Computed values

An I_{i} center in cubic antiperovskite K3OI was studied in r²SCAN+rVV10 with HSE06 band edges, where its unpaired-electron count n_unp at a net charge of +1 equals 0.00, its unpaired-electron count n_unp at a net charge of 0 equals 1 and its unpaired-electron count n_unp at a net charge of -1 equals 0.00. ZnSnP2 (zinc tin diphosphide) in R3m, rhombohedral was studied in HISS, where its calculated energy gap equals 0.85 eV. Experiment gives ZnSnP2 (I-42d) a band gap of 1.66 eV (298 K, direct). The Si_{Ga}-H_{i} associate in CuAu-type In0.5Ga0.5As (chemically ordered alloy) was studied in HSE06, where its pairing energy (Fermi energy at mid-gap, positive if bound) equals -0.13 eV, its pairing energy (Fermi energy at the conduction band edge, positive if bound) equals 0.50 eV and its pairing energy (neutral defects, positive if bound) equals 0.50 eV. Ti3Co5 in Cmmm, orthorhombic was studied in PBEsol+DMFT at 600 K with a fixed double counting, where its DMFT magnetic-ion character of the band-edge states (lesser of the two edge values, 0 if there is no gap or a broad band defines it) equals 0.00 %. Y6SbP2Te3 in C2/m was studied in r²SCAN+rVV10, where its elastic modulus c44 equals 75.8 GPa, its elastic modulus c55 equals 40.4 GPa, its elastic modulus c66 equals 35.2 GPa, its elastic modulus c15 equals 16.8 GPa, its elastic modulus c25 equals -9.5 GPa and its elastic modulus c35 equals -6.3 GPa. K2U2HfSe6 in C2/m, monoclinic was studied in HSE06, where its calculated smallest valence-to-conduction band separation at the same k-point equals 0.70 eV. Sr2CoO4 in Pmmn was studied in r²SCAN+U, where its nearest-neighbour Co–O distance equals 1.78 Å and its nearest-neighbour Sr–O distance equals 2.45 Å. Within r2SCAN, the 189Os Mössbauer parameters of FeOsO4 in I41md, tetragonal is found to have an osmium isomer shift δ_IS (rel. to Ir-189 source) of -0.03 mm/s. Within r²SCAN+U, NaCeF4 in I41/amd, tetragonal is found to have an energy above the hull (EAH) of 30 meV atom⁻¹ and a density of 4.50 g/cc. Within r2SCAN, YZrAg4 in P4/mmm, tetragonal is found to have a principal EFG component V_zz at the Y site of 1.27 ×10²¹ V/m², a η_Q(Y) of 0.00, a principal EFG component V_zz at the Zr site of 3.02 ×10²¹ V/m², a η_Q(Zr) of 0.00, a magnitude of C_Q(Zr) of 12.9 MHz and a maximum zirconium nuclear quadrupole resonance (NQR) frequency of 3.86 MHz. Sn3GeO5 in P21 was studied in r2SCAN, where its elastic modulus c46 equals 1.7 GPa. Within r2SCAN, Sc3As2 in Pnma, orthorhombic is found to have a L* (CIELAB colour) of 66, a CIE 1976 a* coordinate of -2, a CIE b* of -6 and a CIELAB chroma of 6. Within r2SCAN, GdZnAsO in P4/nmm (at 600 K) is found to have an ω at 50% κ_ph accumulation of 61 1/cm and an ω at 90% κ_ph accumulation of 385 1/cm. Zr3FeZn2 in P4/mmm, tetragonal was studied in r2SCAN, where its largest local spin moment inside an integration sphere equals 1.77 μ_B. NbV2In in P4/mmm, tetragonal was studied in RPA@r²SCAN, where its mixing energy relative to Nb3In and V3In in the P4/mmm structure equals 8.414 meV atom⁻¹. Within r²SCAN+U, Ni27Os2O30 in P-1 is found to have a ΔE_f of -1.13 eV/atom. La3Te2S in P-3m1, trigonal (pressure: 2 GPa) was studied in r2SCAN, where its phonon contribution to the basal-plane electrical resistivity at 300 K equals 44.58 μΩ cm, its phonon-limited resistivity along the c axis at 300 K equals 34.19 μΩ cm, its electron-phonon mass enhancement parameter λ equals 0.430 and its mean free path l_e of conduction electrons at 300 K equals 4.739 nm. Within HSE06, Lu2Cu2O5 in Pna21, orthorhombic (remark: the magnetic order is undecided) is found to have a maximum local magnetic moment of 0.72 μ_B, a magnetization of 0.00 T and an energy of the lowest non-ferromagnetic order relative to the ferromagnetic state of 0.0 meV per magnetic atom. Within PET-OMat-S (machine-learned potential), CaScTeSe in R3m, rhombohedral is found to have a Voigt–Reuss–Hill shear modulus of 31.78 GPa, a Hill-averaged Young's modulus of 79.56 GPa, a second-order elastic constant C11 of 92.32 GPa, a second-order elastic constant C12 of 26.85 GPa, a second-order elastic constant C13 of 39.34 GPa and a second-order elastic constant C33 of 85.39 GPa. MgAg2Au in P4/mmm, tetragonal was studied in r2SCAN, where its atomic volume equals 17.4 Å3/atom. Within r²SCAN with HSE06 band edges, a H_{i} center in PrHo3S6 in P21/m, monoclinic (remark: 4f levels left out) is found to have a trap level E_t − E_v (+/-) of 1.44 eV and a trap depth E_c − E_t (+/-) of 0.35 eV. K2Pd(NO3)4 in P21/c, monoclinic was studied in r²SCAN shifted to the HSE06 gap, where its static index of refraction (electronic only) equals 1.62, its high-frequency dielectric constant ε_∞ equals 2.61, its RI at 589 nm equals 1.65, its long-wavelength Δn equals 0.062, its birefringence at a wavelength of 589 nm equals 0.075 and its Abbe no. equals 29. Ir5PtAl6 in Cmmm, orthorhombic was studied in r2SCAN, where its Ir 5d PDOS per atom integrated over occupied states equals 8.2, its E_F-referenced center of mass of the occupied Ir 5d partial DOS equals -3.72 eV, its Pt 5d PDOS per atom integrated over occupied states equals 9.0, its E_F-referenced center of mass of the occupied Pt 5d partial DOS equals -4.80 eV, its Al 3p PDOS per atom integrated over occupied states equals 2.1 and its E_F-referenced center of mass of the occupied Al 3p partial DOS equals -5.40 eV. SrPd4Bi12 in Im-3, cubic was studied in r²SCAN+rVV10, where its absorptive part of the interband relative permittivity at 0.5 eV equals 106, its absorptive part of the interband relative permittivity at 0.75 eV equals 56, its absorptive part of the interband relative permittivity at 1 eV equals 40, its absorptive part of the interband relative permittivity at 1.25 eV equals 38, its absorptive part of the interband relative permittivity at 1.5 eV equals 37 and its absorptive part of the interband relative permittivity at 2 eV equals 21. CoAl(110)/corundum-type Al2O3(01−12) was studied in r²SCAN+rVV10 (remark: this method failed a lab check: a work of adhesion's change between two substrates), where its ideal work of separation equals 1.40 J/m², its W_adh (upper limit 2 × metal surface energy) equals 1.40 J/m² and its Young–Dupré contact angle equals 118 deg. Within HSE06, Cu2HgMnS4 in I-42m is found to have a calculated band gap in one spin channel of 2.55 eV. Nb2PdSn in Immm was studied in r2SCAN (remark: metallic, and in good metals electrons carry most of the heat), where its B/G equals 3.48, its longitudinal sound velocity equals 4.99 km/s, its transverse elastic wave velocity v_t equals 2.27 km/s, its average sound velocity equals 2.56 km/s, its T_D equals 293 K and its amorphous limit of the lattice thermal conductivity equals 0.78 W m-1 K-1. Within r2SCAN, Mg4PdZn3 in P4/mmm, tetragonal is found to have an unscreened Drude plasma energy of 7.26 eV, a lowest of the three principal unscreened plasma energies of 6.66 eV, an energy of the lowest plasmon mode of 12.34 eV, a plasmonic FOM (−Re ε/Im ε) at 633 nm of 1.9, a solar-weighted absorptance of an optically thick sample of 16 % and a luminous transmittance T_lum for a 10 nm thin film of 23 %. Within WC, Ba2Cu2Cr2TeS5 in Pm (remark: doubtful: it includes the strain energy of another functional's geometry) is found to have a ΔE_f of -1.06 eV/atom. Within r²SCAN+rVV10, RbMgSbSe3 in P21/m, monoclinic is found to have a barycentre of the filled part of the Se 4p band referenced to the valence band edge E_v of -1.92 eV. ordered In0.5Ga0.5S0.5Se0.5 in R3m, rhombohedral (+0.8% (0001) biaxial strain) was studied in LDA, where its atomic volume equals 24.4 Å3/atom. Within HSE06 + SOC, negative charge carriers (e⁻) in Cs2ZrSe3 in Cmcm, orthorhombic is found to have a thermopower S with 1e+18 carriers/cm³ at 300 K of -558 uV/K, a thermopower S with 1e+19 carriers/cm³ at 300 K of -362 uV/K, a thermopower S with 1e+20 carriers/cm³ at 300 K of -186 uV/K and a thermopower S with 1e+21 carriers/cm³ at 300 K of -23 uV/K.